Computed values

We ran r2SCAN+U on TaNiCu2O6 in P1 and found that its energy above hull is 108 meV/atom, its density is 7.36 g/cm³ and its formation energy with spin-orbit coupling is -1.598 eV/atom.

We ran r²SCAN on InTb3S6 in Pnnm (remark: 4f levels left out) and found that its energy above hull is 0.0 meV/atom and its density is 6.05 g/cm³.

When NaTmSe2O8 in P-1 is calculated with r²SCAN (remark: 4f levels left out), the energy above hull is 0.0 meV/atom and the density is 5.09 g/cm³.

We ran r2SCAN+U on TiMn7Ca7SrO24 in R3m and found that its energy above hull is 59 meV/atom and its density is 4.65 g/cm³.

We ran r2SCAN+rVV10 on C10H10Cl2N2Pd in C2/c and found that its energy above hull is 236 meV/atom, its cohesive energy is 4.81 eV/atom and its density is 2.02 g/cm³.

When NpCdSr2O6 in P21/c is calculated with r2SCAN+U, the energy above hull is 0.0 meV/atom and the density is 6.95 g/cm³.

We ran r²SCAN on Cu2GaAlO2(AsO4)2 in P21 and found that its energy above hull is 0.0 meV/atom, its cohesive energy is 4.65 eV/atom and its density is 4.20 g/cm³.

We ran r2SCAN+U on elpasolite-type K2LiFeF6 in Fm-3m and found that its energy above hull is 0.0 meV/atom and its density is 3.32 g/cm³.

We ran r²SCAN on PbTl2O4 in Fd-3m and found that its energy above hull is 29 meV/atom, its cohesive energy is 3.51 eV/atom, its density is 9.70 g/cm³ and its formation energy with spin-orbit coupling is -0.817 eV/atom.

When Sr3SiP4 in Pnma is calculated with r²SCAN, the energy above hull is 60 meV/atom, the cohesive energy is 3.98 eV/atom and the density is 3.50 g/cm³.

When Co11CuO16 in P2/m is calculated with r2SCAN+U (remark: One compound that might be among its lowest competing phases, Cu5Co19O32 (structure by analogy, space group R3m, with 56 atoms in its primitive cell), went uncalculated, so the energy above the hull may be too low), the energy above hull is 5 meV/atom.

We ran r²SCAN on silica in Cmcm and found that its energy above hull is 21 meV/atom, its cohesive energy is 6.45 eV/atom and its density is 1.79 g/cm³. As measured, SiO2 (hexagonal quartz-like) has a density of 2.65 g/cm³. As measured, SiO2 (phase not stated) has a cohesive energy of 1864.9 kJ/mol (298 K).

We ran r2SCAN+rVV10 on Np2LiRb2Se6 in C2/m and found that its energy above hull is 95 meV/atom, its cohesive energy is 4.12 eV/atom, its density is 5.31 g/cm³ and its formation energy with spin-orbit coupling is -1.461 eV/atom.

When Co5Li7O12 in P-1 is calculated with r2SCAN+U, the energy above hull is 0.0 meV/atom and the density is 4.65 g/cm³.

When AuCuSe3S in P21/m is calculated with r²SCAN, the energy above hull is 39 meV/atom, the cohesive energy is 3.08 eV/atom, the density is 6.69 g/cm³ and the formation energy with spin-orbit coupling is -0.106 eV/atom.

We ran r2SCAN+U+rVV10 on PdCu2F8 in C2/m and found that its energy above hull is 89 meV/atom and its density is 4.85 g/cm³.